rhombohedral bismuth telluride in R-3m, No. 166, at 6 GPa / rVV10 / min. optical phonon freq. at Γ (imag. as negative): 49.54 cm^-1 / mean phonon thermal conductivity κph at a temperature of 300 K: 4.215 W/m·K / κ_lat ⊥ c at room temperature: 3.986 W/m·K / κL,c(300 K): 4.672 W/m·K / κl,avg (300 K, no isotope scattering): 4.257 W/m·K [experimental value: Bi2Te3 (R-3m) at ambient pressure: thermal conductivity = 3 W/(m K), thermal conductivity = 0.015 W/(cm K) (in the basal plane, 298 K), thermal conductivity = 0.007 W/(cm K) (along c, 298 K)]